DFT results

HSE06 gives ZrRuCuZn (space group Pmmm) a cell volume V of 60.64 Å³, a number of atoms in the cell of 4 and a volume per atom of 15.16 Å³.